According to r2SCAN+rVV10, PdAgKBr6 in #4 has a volume of the unit cell of 500.6 Å³ and a number of atoms in the cell of 18. At the PET-OMAD-S (machine-learned potential) level, GaIn4As2Sb3 in #8 shows a volume of the unit cell (20 atoms) of 613.8 Å³.